{"compound": "NdOCl", "space_group": "P4/nmm", "system": "at 300 K", "method": "DFT-r2SCAN", "median vg of heat-carrying phonons along the κ_max direction [km s⁻¹]": 2.1, "median τ of heat-carrying phonons along the κ_max direction [ps]": 4.8}
{"compound": "tetragonal KMnSb", "space_group": "P4/nmm", "system": "at 300 K", "method": "r²SCAN+rVV10", "median vg of heat-carrying phonons along the κ_max direction [km s⁻¹]": 1.5, "median τ of heat-carrying phonons along the κ_max direction [ps]": 14}
{"compound": "CdI2-type silicon disulfide", "space_group": "P-3m1", "system": "at 300 K", "method": "r²SCAN+rVV10", "median vg of heat-carrying phonons along the κ_max direction [km s⁻¹]": 3.9, "median τ of heat-carrying phonons along the κ_max direction [ps]": 5.4}
{"compound": "PtSnS4", "space_group": "P2/m", "system": "at 600 K", "method": "r²SCAN+rVV10", "median vg of heat-carrying phonons along the κ_max direction [km s⁻¹]": 2.8, "median τ of heat-carrying phonons along the κ_max direction [ps]": 13}
{"compound": "Li2CrVO4", "space_group": "C2/m", "system": "at 300 K", "method": "r²SCAN+U", "median speed of the phonons responsible for heat conduction along the hardest heat-flow direction [km s⁻¹]": 3.3, "median τ of heat-carrying phonons along the direction of lowest κ [ps]": 6.6}
{"compound": "orthorhombic titanium oxybromide", "space_group": "Pmmn", "system": "at 300 K", "method": "r²SCAN+U+rVV10", "median speed of the phonons responsible for heat conduction along the hardest heat-flow direction [km s⁻¹]": 1.5, "median τ of heat-carrying phonons along the direction of lowest κ [ps]": 67}
{"compound": "WMoSe3S", "space_group": "P3m1", "system": "at 300 K", "method": "r²SCAN+rVV10", "median speed of the phonons responsible for heat conduction along the hardest heat-flow direction [km s⁻¹]": 1.4, "median τ of heat-carrying phonons along the direction of lowest κ [ps]": 150}
{"compound": "CaMg3(CO3)4", "space_group": "R32", "system": "at 600 K", "method": "DFT-r2SCAN", "median group velocity vg of the heat carriers [km s⁻¹]": 3.2}